Simulation summary

compound	space group	theory	result
Bi4S3Te3	R3m	MACE-MPA-0+D3(BJ) (machine-learned potential)	unit cell volume (hexagonal axes) 886.9 Å³; number of formula units Z 3; volume per atom 29.56 Å³
full-Heusler ScPd₂Sn	-	r²SCAN	unit-cell volume (16 atoms) 279.7 Å³
trigonal AlB₂P₂Sb	P3m1	r²SCAN	unit-cell volume (6 atoms) 100.8 Å³; volume per atom 16.79 Å³
FeRh4Zn2Ge	P4/mmm	r²SCAN	unit-cell volume (Z = 1) 106.6 Å³
TiCoPt2Al2	Pm	r²SCAN	unit-cell volume 83.84 Å³; number of atoms in the cell 6
calcite-type GaBO₃	R3̄c	HSE06	volume of the unit cell (hexagonal axes, Z = 6) 257.4 Å³
Ir4SiGe3	I4mm	MACE-MPA-0 (machine-learned potential)	volume of the unit cell (16 atoms) 242.7 Å³
cubic MgRu₃Sb₃	Ia3̄d	r2SCAN+rVV10	volume of the unit cell 1996 Å³; number of atoms in the cell 112; volume per atom 17.82 Å³
monoclinic Nd₂Ru₂Al₂C	C2/m	PBEsol	cell volume V (Z = 2) 259.4 Å³; volume per atom 18.53 Å³
monoclinic BaLuPt₂	P2₁/m	r²SCAN	conventional cell volume (8 atoms) 199.0 Å³; volume per atom 24.88 Å³
trigonal Ag₂SnTe₂	P3̄m1	r2SCAN+rVV10	volume of the conventional unit cell (5 atoms) 135.8 Å³
tetragonal Ni₃Pt₂	I4/mmm	r²SCAN	cell volume V 126.1 Å³; number of formula units Z 2; volume per atom 12.61 Å³